{"compound": "AlMgYGe2", "space_group": "No. 156", "method": "r2SCAN", "superconducting Tc (mu* = 0.10) [K]": 0.00, "superconducting Tc (mu* = 0.16) [K]": 0.00}
{"compound": "Ni2PdSb6", "space_group": "P-31m", "method": "r2SCAN", "superconducting Tc (mu* = 0.10) [K]": 0.00, "superconducting Tc (mu* = 0.16) [K]": 0.00}
{"compound": "Mo3P", "space_group": "I-42m", "method": "r2SCAN", "superconducting Tc (mu* = 0.10) [K]": 14, "superconducting Tc (mu* = 0.16) [K]": 9.0}
{"compound": "HfTe4", "space_group": "No. 124", "method": "r2SCAN", "superconducting Tc (mu* = 0.10) [K]": 0.00, "superconducting Tc (mu* = 0.16) [K]": 0.00}